The (010) surface of barium tellurite (BaTeO3) (P21/m, monoclinic) (terminated by O over BaTeO, from the bulk band edges) was studied in r²SCAN, where its surface ionization energy equals 6.0 eV.
silver metaborate (AgBO2) (I-42d, tetragonal) (at T = 600 K) was studied in r²SCAN, where its force from third-order IFCs as % of that from second-order IFCs at classical thermal displacements equals 19, its 4ph percentage of the scattering rate of heat-carrying modes equals 18 and its tunnelling contribution as a percentage of thermal conductivity equals 19.
Within r²SCAN, Au1 C3 Nb4 (P63/mmc, hexagonal) is found to have a compression modulus of 243 GPa.
Sr on Hf's site next to Y on Hf's site in HfZrO4 (Pc) (an ordered alloy) was studied in PBE0 (remark: the host may rearrange around Sr_Hf–Y_Hf(+2); the host may rearrange around Sr_Hf(+2)), where its pair binding energy (> 0 is attractive) for (Sr(Hf)–Y(Hf))²⁺ formed from Sr(Hf)²⁺ + Y(Hf)⁰ equals 0.24 eV.
Pd1 Pt5 (P4/mmm, tetragonal) was studied in r²SCAN, where its cell length a equals 2.783 Å and its c-axis length equals 11.78 Å.
amorphous Zr54Si35Hf11 oxide was studied in r²SCAN+rVV10 (remark: a learned potential made the glass), where its mass per unit volume equals 4.85 g/cc.
In3 N4 Sc1 (Cm, monoclinic) was studied in r²SCAN, where its calculated lowest direct bandgap equals 1.02 eV.
The (210) surface of orthorhombic NiGe (Pnma) (no spin) was studied in r²SCAN, where its γ_surf equals 1.4 J m-2.
Within r²SCAN, LaPt2Ge2 (P4/nmm) is found to have a theoretical density of 11.5 g/cc.
Within GGA-PBEsol, Ag2 O2 Sr1 (P-3m1, trigonal) is found to have a single-crystal elastic constant C33 of 119.5 GPa, a single-crystal elastic constant C44 of 35.51 GPa, a Poisson's ratio (Voigt–Reuss–Hill average) of 0.365, a polycrystalline longitudinal sound velocity of 4.340 km s⁻¹, a transverse elastic wave velocity in the polycrystal of 1.999 km s⁻¹ and a Debye temperature from elastic constants of 269.6 K.
Within r²SCAN, N4 Sc2 Ta1 Ti1 (P2/m, monoclinic) is found to have a L* (CIELAB colour) of 84, an a* of -2, a CIELAB b* of 45 and a CIELAB chroma C* of 45.
Within GGA-PBEsol, a neutral As interstitial in Y2ScAs2 (P4/mbm) (30-atom cell) is found to have a DOS near E_F (about ±0.4 eV) of 0.624 states/eV per atom.